DFT results

## Ba5InSe6 (No. 12)
r²SCAN+rVV10 results
separation of the two highest valence bands in the VBM spin channel: 1.06 eV

## C6H14O6 (No. 4)
r²SCAN+rVV10 results
calculated minimum direct energy gap: 6.02 eV

## AlO4Re (No. 12)
HSE06 hybrid DFT results
calculated minimum direct energy gap: 1.06 eV

## F5ScZn (No. 15), hole transport
r²SCAN with spin–orbit coupling results
Seebeck coefficient at 300 K and a carrier concentration of 1e+18 cm⁻³: 658 uV/K
Seebeck coefficient at 300 K and a carrier concentration of 1e+19 cm⁻³: 460 uV/K
Seebeck coefficient at 300 K and a carrier concentration of 1e+20 cm⁻³: 269 uV/K
Seebeck coefficient at 300 K and a carrier concentration of 1e+21 cm⁻³: 116 uV/K

## Al3AuMg (No. 107)
r2SCAN meta-GGA results
Fermi-level DOS including spin-orbit effects: 0.22 per eV per atom

## BiHfSb (No. 129), (1+1) SL
GGA-PBEsol results
c44: 22.24 GPa
frequency of the highest optical mode at Γ in the computed cell: 161.1 cm-1
ν_H: 0.334
polycrystalline P-wave velocity: 3.414 km s⁻¹
aggregate shear-wave velocity V_S: 1.705 km s⁻¹
Debye temperature derived from elastic moduli: 194.1 K

## MgMn2O4 (No. 88), temperature: 600 K
r²SCAN+U results
median phonon mean free path for heat conduction: 31 nm
v_median of heat-carrying phonons: 4.0 km s⁻¹
median relaxation time of heat-carrying phonons: 6.5 ps

## CaH6IrLi (No. 216)
r2SCAN meta-GGA results
lowest optical phonon frequency at Γ (imaginary shown as negative): 150.2 cm-1
mean high-frequency relative permittivity: 3.882
long-wavelength index of refraction (isotropic average): 1.970
birefringence (n_e − n_o): 0.000